Calculated properties

When TlBCl4 in #114 is calculated with r2SCAN+rVV10, the unit cell volume is 313.8 Å³ and the number of formula units Z is 2.
We ran HSE06 hybrid DFT on NiPdPt6Ge4 in #6 and found that its volume of the unit cell is 181.5 Å³ and its number of formula units Z is 1.
We ran DFT-LDA on Cd2HgSe3 in #156 and found that its volume of the unit cell (6 atoms) is 164.1 Å³.
When Ag3TaTe2Se2 in #35 is calculated with r2SCAN+rVV10, the unit cell volume is 487.5 Å³ and the number of atoms in the cell is 16.
When VRh in #123 is calculated with HSE06 hybrid DFT, the cell volume V (Z = 1) is 26.36 Å³ and the volume per atom is 13.18 Å³.
We ran r2SCAN meta-GGA on MgGa3 in #221 and found that its unit-cell volume is 71.00 Å³, its number of atoms in the cell is 4 and its volume per atom is 17.75 Å³.
When ScRh3B2 in #191 is calculated with r2SCAN meta-GGA, the cell volume V is 75.30 Å³, the number of atoms in the cell is 6 and the volume per atom is 12.55 Å³.
When Ti4Ta2Al3C3 in #15 is calculated with r2SCAN meta-GGA, the cell volume is 669.6 Å³, the number of formula units Z is 4 and the volume per atom is 13.95 Å³.
We ran HISS on ZnLaNi2As2 in P-3m1 and found that its unit cell volume (Z = 1) is 99.36 Å³ and its volume per atom is 16.56 Å³.
We ran MACE-MPA-0 (machine-learned potential) on CdO in P63/m and found that its unit cell volume (12 atoms) is 247.1 Å³.
When TaOs2 in #141 is calculated with r2SCAN meta-GGA, the cell volume V (Z = 8) is 367.2 Å³.
When W in Im-3m is calculated with r2SCAN meta-GGA, the volume of the conventional unit cell (2 atoms) is 31.96 Å³ and the volume per atom is 15.98 Å³.
We ran r2SCAN meta-GGA on Cu6TiNbS8 in P-4m2 and found that its cell volume V is 328.2 Å³ and its number of formula units Z is 1.
When AgBi in #194 is calculated with PET-MAD-S 1.6 (machine-learned potential), the unit cell volume is 102.2 Å³ and the number of atoms in the cell is 4.
We ran r2SCAN meta-GGA on RbHS in #107 and found that its unit cell volume (Z = 2) is 173.4 Å³.
When LaNaOS in #129 is calculated with MACE-MPA-0 (machine-learned potential), the unit cell volume (8 atoms) is 159.9 Å³ and the volume per atom is 19.98 Å³.